[HSE06 + SOC] lead zirconate titanate 50/50 (Pb2ZrTiO6) in #160, electron carriers: maximum PF/τ at 300 K = 13 ×10¹⁰ W/(m K² s), maximum PF/τ at 600 K = 38 ×10¹⁰ W/(m K² s), maximum PF/τ at 900 K = 60 ×10¹⁰ W/(m K² s)
[r2SCAN with HSE06 band edges] Ag2GaAlO4 in #164, point defect V_Al, μi fixed by the host's decomposition phases: formation energy ΔEf with the Fermi level at the center of the bandgap = 4.65 eV
[r2SCAN+U] SrCrF6 in #148: Cr magnetic moment = 1.63 μ_B
[r2SCAN+rVV10] HgCd2Se3 in Cc: vibrational free energy F_vib at T = 50 K = 19 meV per atom, vibrational free energy F_vib at T = 100 K = 11 meV per atom, vibrational free energy F_vib at T = 200 K = -20 meV per atom, vibrational free energy F_vib at T = 298 K = -62 meV per atom, vibrational free energy F_vib at T = 600 K = -236 meV per atom, vibrational free energy F_vib at T = 1000 K = -526 meV per atom
[HSE06] SrZn2O3 in Immm, N on O's site, site 4j at 0.5 0 0.2: transition level ε(3+/0) measured from the VBM = 0.41 eV, transition level ε(3+/0) measured down from the CBM = 2.57 eV, transition level ε(0/1−) measured from the VBM = 0.99 eV, transition level ε(0/1−) measured down from the CBM = 1.99 eV
[r2SCAN] BeZnSn2As4 in #82, T = 300 K: a-axis lattice thermal conductivity of a single 100 nm grain = 7.4 W/m-K, lattice contribution to the thermal conductivity along b within one grain of size 100 nm = 7.4 W/m-K, c-axis κph within one 100 nm crystallite = 6.0 W/m-K
[r2SCAN shifted to the HSE06 gap] KBi3O4I2 in Amm2: absorption threshold for vertical transitions at α = 1 μm⁻¹ = 3.08 eV, calculated absorption threshold measured from the band-gap energy = 0.42 eV, absorption coefficient at 589 nm from direct transitions = 0.00 per μm, ideal solar cell efficiency for a 0.5 μm thick absorber with direct absorption only = 3.1 %
[r2SCAN] Mn5Si in Amm2: Vzz at the Si nucleus = 0.57 ×10²¹ V/m², EFG asymmetry parameter η at the Si site = 0.51
[r2SCAN] NiRu2Ir2 in C2/c: DOS(EF) = 1.05 per eV per atom
[r2SCAN+rVV10] Tl2Ge2S5 in C2/c: hydrostatic pressure coefficient of the energy gap = -123 meV/GPa, calculated hydrostatic deformation potential of the gap (dE_g/dlnV) = 2.69 eV, bulk modulus = 21.9 GPa
[PBEsol] RbLaPbF6 in #143: bulk modulus B = 56 GPa
[r2SCAN+U] MgV2O4 in #88, point defect Vac_O (q = 0), O-rich conditions: ΔM_tot = 0.0 μ_B
[HSE06+D3] BiSF in #156 (remark: doubtful: it relaxed to a cell whose proportions differ from the given one's by over 8%): calculated bandgap energy = 2.27 eV
[r2SCAN+rVV10] amorphous Ge14Te78Se8 (remark: a learned potential made the glass; its conductivities tend to be high): minimum thermal conductivity κ_min at 300 K from the Cahill model = 0.22 W/m-K, Cahill-Pohl minimum thermal conductivity at high temperature = 0.23 W/m-K, longitudinal sound velocity = 2.13 km/s, transverse acoustic velocity = 1.15 km/s
[PBEsol] kesterite Ag2ZnSiS4, biaxially strained by -4.5% in the (001) plane: energy difference ΔE with respect to the unstrained lattice = 19.54 meV per atom, mean biaxial stress (tension positive) = -3.504 GPa
[r2SCAN+rVV10 shifted to the HSE06 gap] Cs3Sm2TbS6 in #12 (remark: 4f levels left out): absorption threshold for vertical transitions at α = 1 μm⁻¹ = 3.48 eV, calculated absorption threshold measured from the band-gap energy = 0.49 eV, absorption threshold for vertical transitions at α = 10 μm⁻¹ = 3.64 eV, absorption coefficient at 589 nm from direct transitions = 0.00 per μm, ideal solar cell efficiency for a 0.5 μm thick absorber with direct absorption only = 1.2 %
[r2SCAN+rVV10] CsSmMnSe3 in Cmcm: band center ε_4p − E_VBM of occupied Se states = -1.87 eV
[r2SCAN] MoPd12Zn3 in #123: resistivity–mean free path product along the worst axis = 33.9 ×10⁻¹⁶ Ω m²
[r2SCAN] MnAl31O47F in #1: theoretical density = 4.10 g/cm³, signed distance to the hull of all other phases (positive above) = 121 meV per atom, atomisation energy per atom = 6.28 eV atom⁻¹
[r2SCAN] Mg4HfN4 in P-43m: volume per atom = 13.0 Å3/atom
[r2SCAN] LaMg9Ga3 in C2/m: lightness in the CIE L*a*b* color space = 90, a* = -1, yellowness (b*) = 2, CIELAB chroma = 2
[r2SCAN] Pr2SnS5 in #55: conduction-band effective mass along c = 0.20 m₀, effective mass of electrons along the crystallographic b axis = 0.21 m₀, electron m* (∥ a) = 0.23 m₀
[PET-OMat-S (machine-learned potential)] Mg4Nb4Fe3RuNi4 in #215: bulk modulus B = 141 GPa
[r2SCAN] Ho2ScHfRe6Ir2(0001) surface in #156: surface energy σ = 2.46 J/m²